First-principles data

YRu₂GeC in Cmcm / r²SCAN / shortest Ru–C distance: 1.84 angstrom / shortest Ru–Ge distance: 2.51 angstrom / shortest Y–C distance: 2.70 angstrom
C₁₂H₁₂FeO₆ in P2₁/c / r²SCAN+rVV10 / shortest H–O distance: 0.97 angstrom / shortest H–C distance: 1.08 angstrom / shortest C–O distance: 1.27 angstrom / nearest-neighbour C–C distance: 1.35 angstrom / shortest Fe–O distance: 2.06 angstrom